Simulation summary

* Sc2RuNi (Fm-3m, no. 225): HSE03+SOC near-Fermi-level density of states (DOS, window half-width ≈ 0.2 eV) 0.305 states/eV per atom, average Fermi velocity 5.165 10⁵ m/s
* CrRh3 (Pm-3m, no. 221): LDA near-Fermi-level density of states (DOS, window half-width ≈ 0.2 eV) 0.980 states/eV per atom, average Fermi velocity 4.746 10⁵ m/s, spin polarisation of the electronic states near the Fermi level 37.86 %, largest local spin magnetic moment μ_spin 1.808 Bohr magnetons
* FePd2Ni (P2/m): LDA near-Fermi-level density of states (DOS, window half-width ≈ 0.2 eV) 1.035 states/eV per atom, average Fermi velocity 2.884 10⁵ m/s, spin polarisation of the electronic states near the Fermi level -69.17 %, largest local spin magnetic moment μ_spin 2.961 Bohr magnetons
* CdNbPt2 (P4/mmm, no. 123): optB86b-vdW near-Fermi-level density of states (DOS, window half-width ≈ 0.2 eV) 0.417 states/eV per atom, average Fermi velocity 6.127 10⁵ m/s
* MgCd2SnO4 (Imm2, no. 44), at p = 10 GPa: BEEF-vdW near-Fermi-level density of states (DOS, window half-width ≈ 0.2 eV) 0.089 states/eV per atom
* Ta2NbW3 (010) surface (Cmmm, no. 65), thickness t = 6.8 Å: r²SCAN+D3(BJ) near-Fermi-level density of states (DOS, window half-width ≈ 0.2 eV) 0.926 states/eV per atom
* RbAg3I6 (Cmmm, no. 65): LDA near-Fermi-level density of states (DOS, window half-width ≈ 0.2 eV) 0.518 states/eV per atom
* Y4HfRh5 (110) surface (P4/mmm, no. 123), thickness t = 4.7 Å: HSE (remark: doubtful) near-Fermi-level density of states (DOS, window half-width ≈ 0.2 eV) 0.542 states/eV per atom
* TaTiNb4Si4 (P4/m, no. 83), ε_biax = -0.5% in the (001) plane: GGA-PBEsol near-Fermi-level density of states (DOS, window half-width ≈ 0.2 eV) 0.546 states/eV per atom, E_strain 0.907 meV per atom, average in-plane normal stress (+ tensile, − compressive) -1.951 GPa
* Sc2TiPd3 (Cmmm, no. 65): GGA-PBEsol near-Fermi-level density of states (DOS, window half-width ≈ 0.2 eV) 0.912 states/eV per atom
* Au5In (C2/m, no. 12): r²SCAN near-Fermi-level density of states (DOS, window half-width ≈ 0.2 eV) 0.281 states/eV per atom, Hill shear modulus 13.78 GPa, Hill Young's modulus EH 40.00 GPa, Poisson's ratio (Hill) 0.451, longitudinal sound speed in the polycrystalline material 3.034 km s⁻¹, isotropic aggregate VS 0.905 km s⁻¹
* ordered W0.5Mo0.5Ge0.5Si1.5 (010) surface (Cmcm, no. 63), thickness t = 7.9 Å: r²SCAN+D3(BJ)+SOC near-Fermi-level density of states (DOS, window half-width ≈ 0.2 eV) 0.395 states/eV per atom
* PdPt4 (C2/m, no. 12): BEEF-vdW near-Fermi-level density of states (DOS, window half-width ≈ 0.2 eV) 1.862 states/eV per atom
* Sr2Ni3 (P-3m1, no. 164): GGA-PBEsol near-Fermi-level density of states (DOS, window half-width ≈ 0.2 eV) 0.871 states/eV per atom, Hill shear modulus 19.19 GPa, Hill Young's modulus EH 49.70 GPa, C11 127.3 GPa, C12 40.58 GPa, C13 7.09 GPa
* MoSe2 (P21/m): HSE06+D3(BJ) near-Fermi-level density of states (DOS, window half-width ≈ 0.2 eV) 0.073 states/eV per atom
* TaSi2 (Fddd), +6.75% shear strain between [100] and [001]: WC near-Fermi-level density of states (DOS, window half-width ≈ 0.2 eV) 0.296 states/eV per atom